Ba8SrAu6 [R-3, No. 148] was studied in r2SCAN+rVV10, where its exfoliation energy equals 34.9 meV/Å², its exfoliation energy equals 132 meV/atom, its exfoliation energy from a better stacking equals 35.8 meV/Å², its layer states at Fermi level equals 0.88 per eV per atom and its layer work function equals 2.68 eV.